First-principles data

O66.67Zr33.33 glass, Lu_Zr / HSE06 (remark: this method failed its lab check; a learned potential made the glass) / standard deviation over sites of the transition level above valence band (0/-1) 0.28 eV